First-principles data

## triclinic Hf4CN2 (space group P-1)
DFT (PBEsol) results
cell volume: 93.20 Å³
number of atoms in the cell: 7

## cubic BaZrO3 (space group Pm-3m)
DFT (PBE) results
unit cell volume (Z = 1): 75.75 Å³
volume per atom: 15.15 Å³

## rhombohedral BiSbSeTe2 (space group R3m)
PET-MAD-S 1.6+D3(BJ) (machine-learned potential) results
cell volume (hexagonal axes, 15 atoms): 476.0 Å³

## tetragonal Sc2PN (space group P4/mmm)
rSCAN results
unit cell volume (Z = 1): 60.89 Å³
volume per atom: 15.22 Å³

## hexagonal InHf4B2P (space group P-6m2)
r²SCAN+D3(BJ)+SOC results
unit cell volume: 138.4 Å³
number of atoms in the cell: 8

## FeNiB2 (space group P21/m)
MACE-MPA-0 (machine-learned potential) results
conventional cell volume: 63.12 Å³
number of formula units Z: 2

## tetragonal AlIr3V2 (space group P4/mmm)
SevenNet-0 (machine-learned potential) results
unit cell volume (6 atoms): 83.58 Å³

## cubic Ru3CoSi4 (space group Im-3m)
r2SCAN meta-GGA results
unit-cell volume (16 atoms): 193.0 Å³
volume per atom: 12.06 Å³

## tetragonal Fe3Mn (space group P4/mmm)
DFT (PBEsol) results
unit-cell volume: 43.00 Å³
number of atoms in the cell: 4

## tetragonal Ni2HoSi2 (space group I4/mmm)
r2SCAN meta-GGA results
unit cell volume: 146.0 Å³
number of atoms in the cell: 10

## trigonal GaB2NSb2 (space group P3m1)
rMS-RPBEl results
unit cell volume: 99.70 Å³
number of formula units Z: 1
volume per atom: 16.62 Å³

## Hf3SiO8 (space group I-42m)
HSE06 hybrid DFT results
cell volume V (24 atoms): 253.1 Å³

## monoclinic WTa2HfCu2O11 (space group C2/c)
r²SCAN+U results
conventional cell volume (Z = 4): 847.3 Å³

## monoclinic Sn5CdS6 (space group C2/m)
DFT (PBEsol) results
unit-cell volume (24 atoms): 556.2 Å³
volume per atom: 23.17 Å³

## orthorhombic GaAlO2Cl2 (space group Pmm2)
HSE06+D3 results
unit cell volume: 94.16 Å³
number of atoms in the cell: 6
volume per atom: 15.69 Å³

## orthorhombic BN (space group Fmm2)
r²SCAN+rVV10 results
unit-cell volume: 71.28 Å³
number of atoms in the cell: 8

## SnSi2C3 (space group P3m1)
MACE-MPA-0 (machine-learned potential) results
unit cell volume: 74.16 Å³
number of formula units Z: 1
volume per atom: 12.36 Å³

## MnFe2PdNi2 (space group Pmmm)
SevenNet-l3i5 (machine-learned potential) results
remark: not the ground state
cell volume (Z = 1): 73.61 Å³

## tetragonal Cu3AgPd2 (space group P4/mmm)
r2SCAN meta-GGA results
cell volume V: 81.45 Å³
number of formula units Z: 1

## trigonal Zn5Be3S7Se (space group P3m1)
PET-MAD-S 1.6 (machine-learned potential) results
conventional cell volume: 288.3 Å³
number of formula units Z: 1

## hexagonal Al3RhNb2 (space group P6_3/mmc)
PET-MAD-S 1.6 (machine-learned potential) results
cell volume V (12 atoms): 184.3 Å³

## tetragonal PbBaF4 (space group P4/mmm)
MS1 results
unit cell volume: 112.6 Å³
number of formula units Z: 1
volume per atom: 18.77 Å³

## CaCu5-type Co5La
revTPSS results
unit cell volume (6 atoms): 83.58 Å³
volume per atom: 13.93 Å³

## cubic Zn3Ni12Si (space group Im-3m)
r2SCAN meta-GGA results
unit cell volume: 347.5 Å³
number of formula units Z: 2

## trigonal GeAs2 (space group P-3m1)
r2SCAN meta-GGA results
cell volume (3 atoms): 58.59 Å³

## tetragonal Ag2EuSi2 (space group I4/mmm)
DFT (PBE) results
unit-cell volume: 196.1 Å³
number of formula units Z: 2

## tetragonal RuTa2Ti2 (space group I4/mmm)
mBEEF results
unit cell volume: 159.0 Å³
number of formula units Z: 2
volume per atom: 15.90 Å³

## tetragonal SnPt4RhP (space group P4/mmm)
r2SCAN meta-GGA results
cell volume (Z = 1): 108.9 Å³

## tetragonal Bi2CuTi4 (space group I4/mcm)
DFT (PBEsol) results
unit cell volume: 529.1 Å³
number of atoms in the cell: 28

## Sr2SnAgN (space group P4/mmm)
HSE03 results
cell volume V (Z = 1): 124.4 Å³

## Pd2Ga (space group Pnma)
r2SCAN meta-GGA results
volume of the conventional unit cell (Z = 4): 175.2 Å³

## orthorhombic SnSiO4 (space group Cmmm)
rigid-ion Morse (force field) results
volume of the conventional unit cell: 121.0 Å³
number of formula units Z: 2